First-principles data

Ca2La2TeSe3 (R-3m, rhombohedral)
functional: r2SCAN+rVV10
volume of the conventional unit cell (hexagonal axes): 1365 Å³
number of formula units Z: 6

BaZn2N2 (I4/mmm, tetragonal)
functional: r2SCAN+rVV10
volume of the conventional unit cell (10 atoms): 144.2 Å³

Al3GaSe4 (I-42m)
functional: DFT-PBEsol
volume of the conventional unit cell (16 atoms): 351.0 Å³

PbAs2O6 (P-31m, trigonal)
functional: DFT-r2SCAN
volume of the conventional unit cell (Z = 1): 114.6 Å³
volume per atom: 12.73 Å³

cubic Co3O4
functional: HSEsol
volume of the conventional unit cell: 507.9 Å³
number of formula units Z: 8

C7H3F2Bi (P21/m, monoclinic)
functional: MACE-MPA-0+D3(BJ) (machine-learned potential)
volume of the conventional unit cell (Z = 2): 339.1 Å³

Ni2Mn3O6 (C2, monoclinic)
functional: r2SCAN+U
volume of the conventional unit cell (Z = 2): 232.3 Å³

CoNiSi (F-43m, cubic)
functional: PET-OMat-S (machine-learned potential)
volume of the conventional unit cell: 153.9 Å³
number of formula units Z: 4

BaPbZr2O6 (Imm2)
functional: SevenNet-l3i5+D3(BJ) (machine-learned potential)
volume of the conventional unit cell (20 atoms): 300.9 Å³

Sr3VO4 (Pm-3m, cubic)
functional: DFT-PBEsol
volume of the conventional unit cell: 120.3 Å³
number of atoms in the cell: 8

D024 ZrPd3
functional: revPBE+D3
volume of the conventional unit cell (16 atoms): 247.4 Å³
volume per atom: 15.46 Å³

In3P2As (P3m1)
functional: DFT (LDA)
volume of the conventional unit cell: 155.3 Å³
number of formula units Z: 1
volume per atom: 25.88 Å³

InLi7O4 (C2/m, monoclinic)
functional: DFT-PBE
volume of the conventional unit cell: 316.6 Å³
number of formula units Z: 2

RuBeP (P4/nmm, tetragonal)
functional: DFT-r2SCAN
volume of the conventional unit cell (6 atoms): 68.10 Å³

InPF6 (R-3)
functional: DFT-r2SCAN
volume of the conventional unit cell (hexagonal axes): 339.5 Å³
number of atoms in the cell: 24

TaWAl10 (P312, trigonal)
functional: EAM (force field)
volume of the conventional unit cell (Z = 1): 202.2 Å³

BCN (Amm2, orthorhombic)
functional: DFT-r2SCAN
volume of the conventional unit cell: 222.5 Å³
number of atoms in the cell: 24
volume per atom: 9.270 Å³

Ag2CdGeS3Se (Cm, monoclinic)
functional: SevenNet-0 (machine-learned potential)
volume of the conventional unit cell (16 atoms): 394.2 Å³
volume per atom: 24.64 Å³

Pt7Al3 (C2/m, monoclinic)
functional: MACE-MPA-0 (machine-learned potential)
volume of the conventional unit cell: 299.9 Å³
number of atoms in the cell: 20

Sr2LuSbO6 (C2/m, monoclinic)
functional: DFT-PBEsol
volume of the conventional unit cell (Z = 2): 272.8 Å³

HfGeSi2O8 (Immm)
functional: DFT-r2SCAN
volume of the conventional unit cell (Z = 2): 224.6 Å³

Sr4Ni6WO16 (Fmm2, orthorhombic)
functional: PBE+U
volume of the conventional unit cell: 1889 Å³
number of atoms in the cell: 108
volume per atom: 17.49 Å³

In2AuAg (Fm-3m, cubic)
functional: DFT-r2SCAN
volume of the conventional unit cell: 330.8 Å³
number of atoms in the cell: 16

MgHf2S4 (C2/m, monoclinic)
functional: DFT-PBEsol
volume of the conventional unit cell (Z = 2): 268.0 Å³